Formula; Space group; Functional; Average distance from the As site to its 4 nearest neighbors [Å]
CaAsO2Cl; P21/m; r2SCAN meta-GGA; 1.958